Simulation summary

r2SCAN+rVV10 run on RbTlCdO2 (C2/m) finished: atomic volume = 22.0 Å³ per atom
r2SCAN meta-GGA run on Sc₄GeS₃ (Pmmm, orthorhombic) finished: atomic volume = 18.6 Å³ per atom
r2SCAN+rVV10 run on RbYBe₂Br₈ (R3̄, rhombohedral) finished: atomic volume = 28.9 Å³ per atom
DFT-LDA run on GePb₂Te₃ (P3̄m1, trigonal), pressure: 4 GPa finished: atomic volume = 27.9 Å³ per atom
r2SCAN+U+rVV10 run on Mg₂NiI₆ (P3̄1m, trigonal) finished: atomic volume = 33.0 Å³ per atom
GFN1-xTB (tight binding) run on SnGe (P6̄m2, hexagonal) finished: atomic volume = 28.3 Å³ per atom
r2SCAN meta-GGA run on Ir₅Ga₃ (Cmmm, orthorhombic) finished: atomic volume = 14.1 Å³ per atom
rVV10 run on copper(III) fluoride (CuF₃) (C2/m, monoclinic), -1.6% equibiaxial strain in (001) finished: atomic volume = 12.3 Å³ per atom
HSE06 hybrid DFT run on RuAu₃Al₄ (P4/mmm, tetragonal) finished: atomic volume = 15.2 Å³ per atom
r2SCAN+rVV10 run on Mg2CuNiGe2 (Ibam) finished: atomic volume = 15.8 Å³ per atom
r2SCAN meta-GGA run on Ca2Ni3ZnGe4 (P-4m2) finished: atomic volume = 16.6 Å³ per atom
r2SCAN meta-GGA run on Hf₂ZrNiPd₃As₄ (Pm, monoclinic) finished: atomic volume = 17.6 Å³ per atom
r2SCAN meta-GGA run on BiInSbO₆ (P4₂nm, tetragonal) finished: atomic volume = 13.2 Å³ per atom
r2SCAN meta-GGA run on Al₂TaNbO₈ (Immm, orthorhombic) finished: atomic volume = 10.3 Å³ per atom
r2SCAN meta-GGA run on MnAu₆Zn₈ (R3̄, rhombohedral) finished: atomic volume = 17.3 Å³ per atom
r2SCAN+rVV10 run on C₁₈H₁₈Cl₂N₂ (P2₁/c, monoclinic) finished: atomic volume = 9.8 Å³ per atom